DFT results

Crystal; Symmetry; Case; Theory; Remark; Result
SbSc₂Se; P4/mmm; -; DFT (r2SCAN); -; "density 5.230 g/cm³; mean distance to the nearest neighbour 2.844 Å; lattice constant a 4.028 Å; lattice constant c 5.688 Å; mean distance from the Sc site to its 6 nearest neighbours 2.847 Å"
CuGdOTe; P4/nmm; -; hybrid DFT (HSE06); -; calculated band gap 2.12 eV
InO₈Rh₃Sr₂; R3m; at 600 K; DFT (r2SCAN); -; "frequency below which heat is carried in 100 nm grains (50%) 141 cm-1; frequency below which heat is carried in 100 nm grains (90%) 274 cm-1"
F₆HgMg₂; P3̄1m; -; DFT (r2SCAN); -; "lattice thermal conductivity along a at 300 K by the Boltzmann equation in r2SCAN 4.86 W/(m K); lattice thermal conductivity along b at 300 K by the Boltzmann equation in r2SCAN 4.86 W/(m K); lattice thermal conductivity along c at 300 K by the Boltzmann equation in r2SCAN 3.80 W/(m K); free path beyond which half of the heat is carried at 300 K by the Boltzmann equation in r2SCAN 18.1 nm; mean lattice thermal conductivity with one isotope of each element at 300 K by the Boltzmann equation in r2SCAN 4.52 W/(m K); share of the heat-carrying phonons' scattering that is by four-phonon collisions at 300 K by the Boltzmann equation in r2SCAN 9.0 %"
Ba₂GeNi; R3m; -; PET-OMat-S (machine-learned potential); -; "elastic constant C11 38.02 GPa; elastic constant C12 12.11 GPa; elastic constant C13 -0.17 GPa; elastic constant C33 -0.20 GPa; elastic constant C44 -0.04 GPa"
C₂FeZr; P4/nmm; -; rVV10; -; volume 10.5 Å³ per atom
PbSn3Te4; Cmmm; -; WC; -; "shear modulus (Hill average) 30.25 GPa; Young's modulus (Hill average) 75.57 GPa; Poisson's ratio (Hill average) 0.249; longitudinal speed of sound in a polycrystal 3.614 km/s; transverse speed of sound in a polycrystal 2.090 km/s; elastic Debye temperature 217.1 K"
InSiTe₃; R3̄; temperature: 600, bands: hse06, carriers: electrons, doping: 19; strained cells' stresses (r²SCAN+rVV10); -; longitudinal modulus, as AMSET was given it 47 GPa
RbTcF6; Fm-3m; +2% biaxial strain in the (110) plane; PET-OMat-S (machine-learned potential); -; lowest optical phonon at the zone centre (negative if imaginary) 28.37 cm⁻¹
HfO₁₂Sr₄V₃; Pnnm; -; r²SCAN+U; -; "density 6.00 g/cm³; energy above competing phases 24 meV/atom"
Lu2Sn2O7; Fd-3m; Al on Sn's site; r²SCAN with HSE06 band edges; further charges may be stable; emission width at 300 K (electron capture at charge 0) 0.68 eV
AuCu₂S₄Si; I4̄2m; -; DFT (r2SCAN); -; "interband ε2 (3 eV) 2.9; interband ε2 (5 eV) 9.1"
AsPtSc₂; Amm2; -; DFT (r2SCAN); -; resistivity times mean free path along worst axis 34.3 ×10⁻¹⁶ Ω m²
GeClBr; C2/m; at 1 GPa; r²SCAN+rVV10; -; lowest optical phonon at the zone centre (negative if imaginary) 50.73 cm⁻¹
ordered InTe₀.₅S₂.₅; P1; hole carriers; HSE06 + spin-orbit coupling; -; "highest power factor over relaxation time (300 K) 16 ×10¹⁰ W/(m K² s); highest power factor over relaxation time (600 K) 27 ×10¹⁰ W/(m K² s); highest power factor over relaxation time (900 K) 31 ×10¹⁰ W/(m K² s)"
BiSi₃Zr₅; P6₃/mcm; -; DFT (r2SCAN); -; "electrons per atom (filled shells, Zr 4d) 3.2; band centre from the Fermi level (filled shells, Zr 4d) -1.95 eV; electrons per atom (filled shells, Si 3p) 3.0; band centre from the Fermi level (filled shells, Si 3p) -2.61 eV; electrons per atom (filled shells, Bi 6s) 1.5; band centre from the Fermi level (filled shells, Bi 6s) -12.08 eV"
NbNiTi; Fmmm; -; DFT (PBEsol); -; "lowest optical phonon at the zone centre (negative if imaginary) 121.8 cm⁻¹; electron-phonon coupling constant λ 0.560; electrons' mean free path at 300 K 2.148 nm"
Al₂CuY; C2/m; neutral aluminum vacancy (VAl), 36-atom cell, from the pure elements; DFT (r2SCAN); -; defect formation energy 2.14 eV
Al₇As₃P₄; Cm; neutral antisite arsenic on the aluminum sublattice (AsAl) (site 2 of 7), 42-atom cell; HSE12s; -; "calculated widest gap near the Fermi level 1.003 eV; calculated gap between filled and empty levels 0.662 eV"
Ga₂I₈Na; C2/m; -; r²SCAN+rVV10; -; energy of formation -0.61 eV per atom
CrNpO₈Tl₂; Cmmm; -; hybrid DFT (HSE06); -; calculated least direct gap 2.29 eV
GeMg₆O₈(100) surface; Fm3̄m; Mg₂GeO₄-terminated, with O beneath, from the bulk band edges; hybrid DFT (HSE06); -; surface electron affinity 0.88 eV
CaGeO₅Sn; C2/c; -; an optimally tuned hybrid (PBE-based); -; "tuned share of exact exchange at short range 27.0 %; spread of the Wannier function that it's tuned on 0.93 Å²"
AcIN₂Pu; P2₁/m; -; hybrid DFT (HSE06); -; calculated least direct gap 1.87 eV